Task: estimate the DFT (r2SCAN) result for NiAs-type BaO (space group P63/mmc).
Answer: cell volume V 84.64 Å³ and number of formula units Z 2

Q: What does DFT (r2SCAN) give for SrSnV2WO11 (space group Cc)?
A: The volume of the unit cell (64 atoms) is 935.0 Å³ and the volume per atom is 14.61 Å³.

Q: What does r2SCANh give for CuTa3O8 (space group P-62m)?
A: The cell volume (12 atoms) is 132.8 Å³ and the volume per atom is 11.07 Å³.

Task: estimate the DFT (r2SCAN) result for Zr2TiO3 (space group P-62m).
Answer: conventional cell volume (6 atoms) 73.02 Å³ and volume per atom 12.17 Å³

Q: What does DFT-PBEsol give for RuGe (space group Pm-3m)?
A: The cell volume is 27.01 Å³, the number of formula units Z is 1 and the volume per atom is 13.50 Å³.

Q: What does PET-OMAD-S (machine-learned potential) give for ScYAlN3 (space group P-3m1)?
A: The volume of the conventional unit cell (12 atoms) is 134.5 Å³ and the volume per atom is 11.21 Å³.

Task: estimate the rigid-ion Morse (force field) result for SrMgO2 (space group P3121).
Answer: unit cell volume (12 atoms) 189.1 Å³

Task: estimate the DFT-PBEsol result for Au4Ag2Li3 (space group C2/m).
Answer: cell volume 284.6 Å³, number of atoms in the cell 18 and volume per atom 15.81 Å³

Task: estimate the DFT (r2SCAN) result for K2Ti3O7 (space group P21/m).
Answer: unit-cell volume (Z = 2) 320.4 Å³

Q: What does PET-MAD-S 1.6 (machine-learned potential) give for wurtzite SnC (space group P63mc)?
A: The unit cell volume (4 atoms) is 64.27 Å³.

Q: What does DFT-PBEsol give for Ti4InCN2 (space group P-6m2)?
A: The conventional cell volume (8 atoms) is 94.96 Å³.

Q: What does DFT (r2SCAN) give for ZnSiO3 (space group Ibam)?
A: The unit cell volume is 557.0 Å³, the number of atoms in the cell is 40 and the volume per atom is 13.93 Å³.

Q: What does DFT (LDA) give for PdMn (space group P4/mmm)?
A: The volume of the unit cell (2 atoms) is 26.46 Å³.

Task: estimate the DFT (r2SCAN) result for Mn2RhPd (space group Fm-3m).
Answer: conventional cell volume (Z = 4) 232.0 Å³

Task: estimate the DFT (r2SCAN) result for CsAuS2 (space group P4/mbm).
Answer: unit cell volume 236.4 Å³ and number of atoms in the cell 8

Q: What does DFT (r2SCAN) give for K2ThMo3O12 (space group C2/c)?
A: The unit cell volume (72 atoms) is 1112 Å³.

Q: What does vdW-DF3-opt1 give for TiNbGa6 (space group P4/mmm)?
A: The unit cell volume (8 atoms) is 123.4 Å³ and the volume per atom is 15.42 Å³.

Task: estimate the r2SCAN+rVV10 result for Cu2ZnMn3O8 (space group R-3m).
Answer: unit cell volume (hexagonal axes) 420.8 Å³ and number of atoms in the cell 42

Q: What does r2SCAN+U give for rhodochrosite (MnCO3)?
A: The cell volume V (hexagonal axes) is 310.2 Å³ and the number of formula units Z is 6.

Q: What does r2SCAN+rVV10 give for Ca4Sc7HfZr4AsS23 (space group P1)?
A: The unit cell volume (40 atoms) is 931.6 Å³.

Q: What does hybrid DFT (HSE06) give for CdZn4Se4S (space group Imm2)?
A: The unit cell volume (20 atoms) is 471.8 Å³ and the volume per atom is 23.59 Å³.

Q: What does PET-OMAD-S+D3(BJ) (machine-learned potential) give for Cs2BaTe2 (space group Ibam)?
A: The volume of the conventional unit cell is 1022 Å³ and the number of atoms in the cell is 20.

Q: What does hybrid DFT (HSE06) give for MgCdSeS (space group P3m1)?
A: The volume of the conventional unit cell is 103.2 Å³ and the number of formula units Z is 1.

Task: estimate the DFT (r2SCAN) result for NiRu3Sb8 (space group P2/m).
Answer: conventional cell volume (12 atoms) 257.4 Å³